{"formula": "Li4InTcO6", "sg": "C2", "xc": "r2SCAN", "unit cell volume [Å³]": 233.3, "number of atoms in the cell": 24, "volume per atom [Å³]": 9.720}